First-principles data

compound & symmetry & theory & remark & total spin moment [μB per formula unit] \\
\hline
Ir$_{2}$O$_{6}$Y & P$\bar{3}$1m, trigonal & MS-B86bl & not the ground state & 2.99 \\
VSn2TaO8 & Immm & DFT-PBEsol & another spin order may be lower & 1.93 \\
Bi$_{15}$GaO$_{40}$Zr$_{8}$ & P1, triclinic & r²SCANh & - & 0.00 \\
Co$_{4}$FeNi$_{4}$ & I4/mmm, tetragonal & OFR2 & - & 11.84 \\
AgAu$_{2}$Ru & I$\bar{4}$m2, tetragonal & DFT-HSE06 & another spin order may be lower & 2.44 \\
CoNiRu & P2$_{1}$/m, monoclinic & SCAN & another spin order may be lower & 2.50 \\
Cu$_{3}$V & Pm$\bar{3}$m, cubic & rVV10 & another spin order may be lower & 3.00 \\
O$_{4}$SrTa$_{3}$ & Amm2, orthorhombic & DFT-r2SCAN & - & 0.00 \\
GeLa$_{3}$N & Pm$\bar{3}$m, cubic & r²SCAN+rVV10 & - & 0.00 \\
Se$_{2}$TlY & R$\bar{3}$m, rhombohedral & DFT-r2SCAN & - & 0.00 \\
BCsH$_{4}$ & F$\bar{4}$3m, cubic & r²SCAN+rVV10 & - & 0.00 \\
GeNi & Pm$\bar{3}$m, cubic & DFT-r2SCAN & - & 0.00 \\
Ag$_{8}$Cu$_{8}$Se$_{32}$Sn$_{8}$Zn$_{7}$Zr & I$\bar{4}$, tetragonal & r²SCAN+rVV10 & - & 0.00 \\
CrNbRuSe6 & C2/m & r²SCAN+rVV10 & the magnetic order is undecided & 2.32 \\
AsFe$_{4}$Sb & Imma, orthorhombic & DFT-HSE06 & another spin order may be lower & 12.16 \\
Cl$_{6}$KMoV & P3, trigonal & r²SCAN+U+rVV10 & - & 0.00 \\
Mo$_{2}$O$_{7}$Sr & P$\bar{1}$, triclinic & DFT-r2SCAN & - & 0.00 \\
Gd3Y5O12 & R-3 & DFT-r2SCAN & the magnetic order is undecided & 0.00 \\
Br$_{3}$CsPb & Cmcm, orthorhombic & r²SCAN+rVV10 & - & 0.00 \\
Au$_{5}$Cu$_{4}$V & P4/mmm, tetragonal & DFT-r2SCAN & - & 0.00 \\
Sc2V2O7 & Fd-3m & r²SCAN+U & - & 2.00 \\
GaIn$_{2}$N$_{3}$ & P6$_{1}$, hexagonal & DFT-r2SCAN & - & 0.00 \\
Ca$_{2}$Fe$_{2}$O$_{5}$ & Cmc2$_{1}$, orthorhombic & r²SCAN+U & - & 0.00 \\
SrHg3 & P4/mbm & r²SCAN+rVV10 & - & 0.00 \\
Fe$_{5}$Ge & P$\bar{3}$m1, trigonal & DFT-r2SCAN & - & 12.89 \\
BaO$_{3}$Po & R3c, rhombohedral & DFT-HSE06 & - & 0.00 \\
La$_{4}$LiNiO$_{8}$ & Cmmm, orthorhombic & DFT-r2SCAN & - & 0.00 \\
AgF$_{2}$Li & R$\bar{3}$m, rhombohedral & DFT-r2SCAN & - & 0.00 \\
CaAu2O4 & I41/a & DFT-r2SCAN & - & 0.00 \\
Br$_{5}$Cs$_{2}$Ir & P4/mmm, tetragonal & BEEF-vdW & another spin order may be lower & 0.59 \\
CoFeSiTi & F$\bar{4}$3m, cubic & optB86b-vdW & other calculations of this phase find no net moment & 1.0 \\
O$_{3}$SnZr & R$\bar{3}$c, rhombohedral & r²SCAN+rVV10 & - & 0.00 \\